DFT results

Within r2SCAN, FePd2Ag (space group P4/mmm, tetragonal) is found to have an E_form of -0.13 eV atom⁻¹.